Simulation summary

formula	symmetry	method	distance between the nearest hydrogen and nitrogen atoms [Å]	distance between the nearest carbon and hydrogen atoms [Å]	distance between the nearest carbon and oxygen atoms [Å]	distance between the nearest carbon and fluorine atoms [Å]	smallest carbon–carbon separation d_min [Å]
C18H16FNO2	No. 4	r2SCAN+rVV10	1.04	1.08	1.25	1.35	1.37